W2Mn3Si (P63/mmc) was studied in r2SCAN, where its largest magnetic moment from the spin density integrated over an atomic sphere equals 1.90 μB and its energy of the lowest competing magnetic order relative to the lowest altermagnetic order equals -84 meV per magnetic atom.

Within the study of a defect in HSE06 (with r2SCAN+rVV10's lattice and size correction), a Br dopant on a Te site in MoTe2 (P63/mmc) is found to have an acceptor transition level of the defect above the valence band maximum (HSE06) of 1.12 eV, a HSE06 depth of the defect's deepest level from the nearer band edge of 0.41 eV and a bromine donor binding energy below the conduction band edge with the HSE06 hybrid functional of 0.41 eV.

Hf7TeO16 (P21) (face: (1 1 -4)) was studied in a learned potential, on slabs that it relaxed and DFT didn't, where its area-weighted surface energy of the Wulff shape (MLIP-relaxed slabs, no DFT relaxation) equals 0.90 J/m2, its area fraction of the dominant facet family in the Wulff shape (MLIP-relaxed slabs, no DFT relaxation) equals 54 %, its flatness of the equilibrium crystal shape from slabs relaxed with a machine-learning potential rather than DFT equals 2.92, its elongation of the Wulff polyhedron based on surface slabs relaxed by a machine-learned force field instead of DFT equals 1.07, its sphericity Ψ of the Wulff construction from slabs optimized with a machine-learned interatomic potential and not with DFT equals 0.73 and its area fraction of {11−4} facets in the Wulff shape (MLIP-relaxed slabs, no DFT relaxation) equals 31 %.

Within r2SCAN, the (0 0 1) LaPd2Al2 surface (P4/nmm) is found to have a r²SCAN adsorption energy of H of -0.63 eV.

Within LDA, a Bi dopant on a Pb site (next to 3 S and 3 Se) in ordered PbS0.5Se0.25Te0.25 (R-3m) (1 out of 16) (remark: doubtful: it includes the strain energy of another functional's geometry) is found to have an energy of substitution of 0.9 eV.

Electrons in Ba(OH)Cl (Pnma) was studied in r2SCAN + SOC, where its peak thermoelectric power factor per relaxation time at room temperature equals 5.0 ×10¹⁰ W/(m K² s), its peak thermoelectric power factor per relaxation time at 600 K equals 16 ×10¹⁰ W/(m K² s) and its peak thermoelectric power factor per relaxation time at 900 K equals 31 ×10¹⁰ W/(m K² s).

Within r2SCAN, β-Ca2SiO4 (P21/c) (600 K) is found to have a frequency below which phonons contribute 50% of κ_L of 84 1/cm and a frequency below which phonons contribute 90% of κ_L of 411 1/cm.

Within r2SCAN with HSE06 band edges, a C dopant on a N site in Ba3P6O6N8 (P-3) (Wyckoff 2d, x = 1/3, y = 2/3, z = 0.57, equilibrium with the decomposition phases) (remark: further charges may be stable) is found to have a formation energy with the Fermi level at midgap of 0.33 eV.

When Se (P3121) is measured, the refractive index is 3 (at 589 nm, in the basal plane, uniaxial form). Se (C2/c) was studied in r2SCAN+rVV10 shifted to the HSE06 gap, where its refractive index (589 nm, 25° from c) equals 2.73, its index of refraction for b-polarized light (589 nm) equals 3.33 and its index of refraction at 45° to the a-axis for a wavelength of 589 nm equals 3.94.

Within r2SCAN+DMFT at 600 K with J = 0.95 eV and a fixed double counting, Zr2Ta2Mn3 (P6/mmm) (j: 0.95, double counting: fixed, kelvin: 600) is found to have a magnetic-ion character at the poorer band edge in DMFT, set to 0 if gapless or if a wide band determines the gap of 0.00 %.

CuIrF6 (P-1) was studied in r2SCAN, where its hole mass 24° off the ab-plane normal equals 3.0 m_e, its m* of holes at 9° from the normal to (100) equals 5.2 m_e and its effective hole mass along a direction 24 degrees from the crystallographic b axis equals 6.7 m_e.

K2LuIrO6 (Fm-3m) was studied in r2SCAN, where its bare intraband plasma frequency ħω_p equals 1.63 eV, its lowest bulk plasmon energy equals 0.56 eV, its width of the transparency window above the plasmon equals 0.00 eV, its solar absorptance α_s (opaque) equals 65 %, its visible light transmission (VLT) through a 10 nm film equals 46 % and its absorptive part ε_2 of the interband dielectric function averaged from 800 to 2500 nm equals 7.2.